crystal & space group & functional & result \\
\hline
Ru2NbIn & Fm-3m & r²SCAN & magnetic moment 0.00 μB per formula unit \\
monoclinic Se$_{5}$S & P2/c, monoclinic & r²SCAN & net moment 0.00 μB per formula unit \\
rhombohedral Pb$_{3}$GeTe$_{3}$S & R3m, rhombohedral & r²SCAN+rVV10 & net magnetic moment 0.00 μB per formula unit \\
orthorhombic LiIn$_{2}$SbN$_{4}$ & Pmn2$_{1}$, orthorhombic & r²SCAN+rVV10 & net magnetic moment 0.00 μB per formula unit \\
triclinic Y$_{2}$AlTeSeBr$_{3}$Cl$_{2}$ & P$\bar{1}$, triclinic & r²SCAN & total magnetic moment 0.00 μB per formula unit \\
orthorhombic perovskite CaCrO$_{3}$ & - & r²SCAN & magnetic moment per formula unit 0.00 μB \\
YbCdSn & P-62m & r²SCAN & magnetic moment 0.00 μB/formula unit \\
tetragonal Sc$_{4}$Sb$_{2}$O & I4/mmm, tetragonal & r²SCAN & total magnetic moment 0.00 μB/formula unit \\